Calculated properties

Within r2SCAN meta-GGA, ZrNbRu2 (space group P4/mmm) is found to have a real part of the dielectric function at 633 nm of 14 and an Im(ε) at 633 nm of 24.

Tl3PaV2S6 (space group C2/m) was studied in r2SCAN meta-GGA, where its hole band mass in a direction inclined at 5° to [001] equals 3.0 m₀, its m_h at 5° to the (100) plane normal equals 11 m₀ and its b-axis hole mass m_h,b equals 17 m₀.

Within r2SCAN meta-GGA, BaPd2Pt (space group R-3m) is found to have a Pd-site V_zz of -8.76 ×10²¹ V/m², an absolute value of the nuclear quadrupole coupling constant of palladium of 140 MHz and a maximum palladium nuclear quadrupole resonance (NQR) frequency of 41.9 MHz.

Within r2SCAN+rVV10, C8H12CdN8O4 (space group P21/c) is found to have a bulk modulus of 15.0 GPa.

ZnSiF6 (space group R-3) was studied in r2SCAN meta-GGA, where its frequency of the most intense Raman mode equals 202 cm-1, its Raman peak area percent (strongest line) equals 54, its Raman efficiency of the strongest peak equals 20 ×10⁻⁹ per cm per sr, its combined scattering efficiency of all Raman-active modes equals 37 ×10⁻⁹ per cm per sr and its isotropic average of the electronic dielectric tensor equals 2.09.

KPb2OsO6 (space group P21/c) was studied in r2SCAN meta-GGA, where its magnetization M equals 0.10 Bohr magnetons per atom.

ZnNbN (space group Pmm2) was studied in r2SCAN meta-GGA, where its magnetization M equals 0.00 Bohr magnetons per atom.

PaPu2O8 (space group P1) was studied in r2SCAN meta-GGA, where its V/N equals 16.1 A^3/atom.

Within r2SCAN+U, Y2V2O7 (space group P-1) is found to have an average second-order on-site IFC of Y atoms of 226 N/m, an average second-order on-site IFC of V atoms of 559 N/m and an average second-order on-site IFC of O atoms of 204 N/m.

Within r2SCAN meta-GGA, NbMn2Co4Sn4 (space group P4/mmm) is found to have a V/N of 18.7 A^3/atom.

Within r2SCAN meta-GGA, TiAu2Al5 (space group Pmma) is found to have a V/N of 16.1 A^3/atom.

NiFe3Sn2(PO4)6 (space group R3) was studied in r2SCAN+U, where its magnetization equals 0.053 T.

Within r2SCAN meta-GGA, ordered Ba0.5Sr0.5ZnOSe (space group P3m1) is found to have an effective longitudinal optical phonon frequency of 36 meV.

Within AM05, ZrGaSi (space group P-6m2) is found to have an average DOS within approximately ±0.2 eV of the Fermi level of 0.611 states/eV per atom and a ⟨v_F⟩ of 5.863 10⁵ m/s.

Within DFT (PBEsol), HfPt2Au (space group I4/mmm) (+0.5% biaxial strain in the (001) plane) is found to have a lowest ω_opt(Γ) (< 0 if imaginary) of 113.2 cm-1.

CaSnN2 (space group R-3m) was studied in HSEsol, where its formation enthalpy equals -0.55 eV per atom.